Compound	Symmetry	Method	Result
In₂GeTe₆	C2/c, No. 15	DFT (r2SCAN)	unit cell volume 1467 Å³; number of atoms in the cell 36
VSbO₅	Pm, No. 6	AM05	unit cell volume (Z = 1) 88.88 Å³; volume per atom 12.70 Å³
Zr5Sb3As	P63/mcm	DFT (r2SCAN)	unit cell volume 383.6 Å³; number of atoms in the cell 18
CdBr₂Cl₃	P1, No. 1	r²SCAN+rVV10	cell volume (Z = 4) 670.1 Å³; volume per atom 27.92 Å³